DFT results

| Crystal | Space group | Functional | Computed band gap [eV] |
|---|---|---|---|
| AgMgBe2AlTe5 | P1, no. 1 | r2SCAN+rVV10 | 2.27 |
| C24H26N4O14Zn | P-1, no. 2 | hybrid DFT (HSE06) | 2.99 |